DFT results

Y3CSb [Cmcm] by DFT (r2SCAN) => shear modulus μ 51.4 GPa, Young's modulus (Y) 127 GPa, Poisson's ratio ν 0.24, D_calc 5.62 g/cm3, inverse volume compressibility 78.3 GPa, universal anisotropy index A^U 0.40
Ni8Si [I4/mmm] by DFT (r2SCAN) => reflectance at 450 nm 62 %, reflectance at 550 nm 66 %, reflectance at 633 nm 66 %, reflectance at 650 nm 67 %